DFT results

With DFT (r2SCAN), we obtain for InPd6Sr2Sb in C2/m a calculated electronic band gap of 0.00 eV. With DFT (r2SCAN), we obtain for Zn3Sr2Si in Imm2 a calculated electronic band gap of 0.00 eV. With r2SCAN+rVV10, we obtain for SnGaNb6 in Pm-3 a mean atomic volume of 17.8 A^3/atom. Calculations on TaSrBa2O6 in C2/m with HISS yield a density of states N(E) averaged over approximately E_F ± 0.2 eV of 0.615 states/eV per atom. With DFT (r2SCAN), we obtain for NaY2RuO6 in P21/c a B_0 of 122 GPa. Calculations on FeIr2Co in Pmmn (-1% biaxial strain in the (001) plane) with PBEsol+DMFT yield a largest local d moment surviving at long times in the paramagnet of 1.133 μB, a max. d-shell μ_inst of 2.085 μB and a quasi-particle mass in units of the bare band mass of 1.875. Calculations on the KSb0.75Nb0.25O3/sodium tantalate heterojunction grown on NaTaO3(001) with a dielectric-dependent hybrid+SOC (remark: this method failed a lab check: barrier for electrons) yield a conduction band step from KSb0.75Nb0.25O3 to NaTaO3 of 0.969 eV. With PET-MAD, on structures that it relaxed and DFT didn't, we obtain for the (0001) surface of Hf3Co8Ga in R3m (remark: on the Co side of (0001), O next to Co, H to Co and Hf) an E_ads(dissociated H2O, adjacent fragments, MLIP//MLIP) of -1.62 eV. Calculations on CuAgBa2 in R3m with AM05 yield a density of states N(E) averaged over approximately E_F ± 0.2 eV of 0.518 states/eV per atom and a mean Fermi speed of 4.341 10⁵ m/s. Calculations on the H interstitial in Nb2ZrZnO8 in P2 with r2SCAN with HSE06 band edges yield a number of unpaired electrons in the +1 charge state of 0.00, a number of unpaired electrons in the 0 charge state of 1 and a number of unpaired electrons in the -1 charge state of 0.00. Calculations on ZrSc in C2/m with DFT (r2SCAN) yield an average volume of scandium atoms by Bader partitioning of 15.2 Å3 and an average volume of zirconium atoms by Bader partitioning of 32.5 Å3. Calculations on RuMgO4 in Pnc2 with DFT (r2SCAN) yield a lowest Γ-point phonon frequency excluding acoustic modes (imaginary reported as negative) of 118.7 cm-1. Calculations on CaAlSiN3 (calcium aluminum silicon nitride) in P21 (at 300 K) with DFT (r2SCAN) yield a median phonon MFP for thermal transport of 210 nm, a median group velocity v_g of the heat carriers of 5.2 km/s and a median phonon lifetime (heat-carrying modes) of 26 ps. With DFT (r2SCAN), we obtain for AuIr4La2As3 in P-4m2 a D(E_F) with spin-orbit interaction of 0.34 per eV per atom. With DFT (r2SCAN), we obtain for Sn4Pd4Sr3 in C2/m an unscreened Drude plasma frequency ħω_p of 3.80 eV, a minimum unscreened ħω_p over polarizations of 2.45 eV, a lowest volume plasmon energy E_p of 11.39 eV, a Q_LSP (−ε′/ε″) at 633 nm of 0.69 and a solar absorptance of an opaque sample of 41 %. Calculations on TiZr2O6 in P-1 with DFT (r2SCAN) yield a heat of formation of -3.55 eV per atom.